Simulation summary

crystal  symmetry  theory  result
titanium nitride fluoride  P4/nmm  r2SCAN  ⟨V_Bader⟩(Ti) 7.8 Å^3; ⟨V_Bader⟩(N) 13.8 Å^3; ⟨V_Bader⟩(F) 13.4 Å^3
Pb9TiO11  P4  r2SCAN+rVV10  ⟨V_Bader⟩(Pb) 24.1 Å^3; ⟨V_Bader⟩(Ti) 7.7 Å^3; ⟨V_Bader⟩(O) 14.2 Å^3
Zr6GaBi2  P-62m  r2SCAN  ⟨V_Bader⟩(Zr) 19.2 Å^3; ⟨V_Bader⟩(Ga) 23.7 Å^3; ⟨V_Bader⟩(Bi) 33.4 Å^3
CaMn6AlGe5  Cm  r2SCAN  ⟨V_Bader⟩(Ca) 12.6 Å^3; ⟨V_Bader⟩(Mn) 13.2 Å^3; ⟨V_Bader⟩(Al) 13.7 Å^3; ⟨V_Bader⟩(Ge) 20.2 Å^3
SnP4O11  Cmce  r2SCAN  ⟨V_Bader⟩(Sn) 23.2 Å^3; ⟨V_Bader⟩(P) 3.0 Å^3; ⟨V_Bader⟩(O) 17.1 Å^3
Pd9SnSb2  P4/mmm  r2SCAN  ⟨V_Bader⟩(Pd) 16.0 Å^3; ⟨V_Bader⟩(Sn) 15.7 Å^3; ⟨V_Bader⟩(Sb) 17.3 Å^3
Ca8Fe5W3O24  P-1  r2SCAN+U  ⟨V_Bader⟩(Ca) 11.4 Å^3; ⟨V_Bader⟩(Fe) 7.8 Å^3; ⟨V_Bader⟩(W) 8.4 Å^3; ⟨V_Bader⟩(O) 12.8 Å^3
Ba6As3S  P2_1/c  r2SCAN+rVV10  ⟨V_Bader⟩(Ba) 34.2 Å^3; ⟨V_Bader⟩(As) 49.9 Å^3; ⟨V_Bader⟩(S) 36.4 Å^3
Ta4FeZn  P4/mcc  r2SCAN  ⟨V_Bader⟩(Ta) 16.8 Å^3; ⟨V_Bader⟩(Fe) 14.5 Å^3; ⟨V_Bader⟩(Zn) 15.5 Å^3
Cs4PuCl6  Cmce  r2SCAN+U  ⟨V_Bader⟩(Cs) 39.1 Å^3; ⟨V_Bader⟩(Pu) 23.6 Å^3; ⟨V_Bader⟩(Cl) 36.9 Å^3
Li3LuI6  C2  r2SCAN+rVV10  ⟨V_Bader⟩(Li) 4.2 Å^3; ⟨V_Bader⟩(Lu) 15.1 Å^3; ⟨V_Bader⟩(I) 49.0 Å^3
TiGeSi  Cmcm  r2SCAN  ⟨V_Bader⟩(Ti) 10.2 Å^3; ⟨V_Bader⟩(Ge) 18.8 Å^3; ⟨V_Bader⟩(Si) 16.4 Å^3